| Crystal | Space group | Functional | M$_{tot}$ per f.u. [Bohr magnetons] |
|---|---|---|---|
| Ti$_{4}$C$_{2}$O | C2/m | r2SCAN | 0.00 |